Calculated properties

Task: estimate the r2SCAN meta-GGA result for Fe2PtCu (P4/mmm).
Answer: magnetic moment 6.35 μB per formula unit